formula & space group & theory & result \\
\hline
V$_{2}$P$_{2}$O$_{7}$ & C2/c, no. 15 & r2SCAN & unit cell volume 488.4 Å³; number of atoms in the cell 44 \\
Al$_{3}$SbAs$_{2}$ & Cmcm, no. 63 & PBEsol & unit cell volume (Z = 4) 473.8 Å³ \\
Tl$_{2}$GeF$_{6}$ & P-3m1, no. 164 & r2SCAN & conventional cell volume (Z = 1) 142.8 Å³; volume per atom 15.87 Å³ \\
holmium lutetium technetium hydride (HoLuTcH$_{6}$) & F-43m, no. 216 & r2SCAN & conventional cell volume 343.8 Å³; number of atoms in the cell 36 \\
BiSbN$_{2}$Cl$_{2}$ & Cmmm, no. 65 & PBE & cell volume V (Z = 2) 242.8 Å³ \\
bismuth lead zirconium oxide (Bi$_{2}$PbZrO$_{6}$) & Pmm2, no. 25 & MACE-MPA-0 (machine-learned potential) & volume of the conventional unit cell (10 atoms) 184.4 Å³ \\
silver magnesium fluoride (AgMgF$_{5}$) & P-1, no. 2 & r2SCAN & cell volume V 93.31 Å³; number of formula units Z 1 \\
potassium manganese chromium selenide (KMnCrSe$_{2}$) & P3m1, no. 156 & r2SCAN & volume of the unit cell (5 atoms) 122.4 Å³ \\
La$_{2}$Cu$_{7}$Zn$_{3}$ intermetallic & P2/m, no. 10 & r2SCAN & volume of the unit cell 195.0 Å³; number of formula units Z 1 \\
Cd$_{4}$Co intermetallic & I4/m, no. 87 & SevenNet-l3i5 (machine-learned potential) & unit cell volume (Z = 2) 198.2 Å³ \\
Sr$_{4}$PdGa intermetallic & C2/c, no. 15 & r2SCAN & cell volume V 881.3 Å³; number of atoms in the cell 24 \\
Ag$_{4}$CuAu$_{3}$Bi$_{4}$ intermetallic & I-42m, no. 121 & HSE06 & unit cell volume 530.3 Å³; number of formula units Z 2 \\